Ag$_2$RaGeS$_4$ in No. 23
functional: r2SCAN
magnetic moment: 0.00 μB/formula unit

Al$_6$HgSr$_4$O$_{14}$ in No. 136
functional: r2SCAN
net moment per formula unit: 0.00 μB

AlScBa$_2$Te$_5$ in No. 36
functional: r2SCAN+rVV10
total spin moment: 0.00 μB/formula unit

PbMoTi$_2$ in No. 131
functional: r2SCAN
magnetic moment: 1.77 μB/formula unit

VMo$_2$C in No. 194
functional: PBEsol
remark: another spin order may be lower
net magnetic moment: 0.64 μB/formula unit

monoclinic PtVSe₄ in No. 10
functional: HSE06
remark: another spin order may be lower
magnetic moment: 1.61 μB/formula unit

La2YbPd2 in Cmmm
functional: r2SCAN
net moment per formula unit: 0.00 μB

Sc3MoO6 in R-3
functional: r2SCAN+U
total spin moment: 0.00 μB/formula unit

LaRu4P12 in Im-3
functional: r2SCAN
magnetic moment: 0.00 μB per formula unit

ZrLa$_4$N$_4$ in No. 166
functional: optB86b-vdW
magnetic moment per formula unit: 0.00 μB

GaZrSc$_3$Si$_2$Te in No. 63
functional: r2SCAN+rVV10
remark: the magnetic order is undecided
total magnetic moment: 0.2 μB/formula unit

EuOs4Sb12 in Im-3
functional: HSEsol
remark: in its own antiferromagnetic order
net magnetic moment per formula unit: 0.00 μB

SnZnLi$_2$S$_4$ in No. 31
functional: r2SCAN
total magnetic moment: 0.00 μB per formula unit

BiBa$_3$O$_3$I$_3$ in No. 11
functional: r2SCAN+rVV10
net magnetic moment per formula unit: 0.00 μB

SnVSe2 in R-3m
functional: r2SCAN
net moment per formula unit: 0.00 μB

VTaN$_3$ in No. 63
functional: r2SCAN
remark: the magnetic order is undecided
total spin moment: 0.00 μB/formula unit

Ag$_5$Cr in No. 12
functional: LDA
total magnetic moment per formula unit: 0.00 μB

InBa$_3$ in No. 176
functional: r2SCAN
remark: the magnetic order is undecided
total magnetic moment: 0.00 μB per formula unit

CaMgSn2Te4 in P4mm
functional: r2SCAN+rVV10
total magnetic moment per formula unit: 0.00 μB

lanthanum zirconate pyrochlore
functional: r2SCANh
net moment: 0.00 μB/formula unit

CrIn$_8$Cd$_7$Cs$_8$F$_{48}$ in No. 1
functional: r2SCAN
remark: the magnetic order is undecided
magnetic moment per formula unit: 3.98 μB

Lu2SnO4 in R-3
functional: r2SCAN+rVV10
total magnetic moment per formula unit: 0.00 μB

Cd(OH)Cl in P63mc
functional: r2SCAN+D4
total magnetic moment per formula unit: 0.00 μB

SnAl$_2$In$_2$Te$_4$ in No. 5
functional: r2SCAN+rVV10
magnetic moment: 0.00 μB/formula unit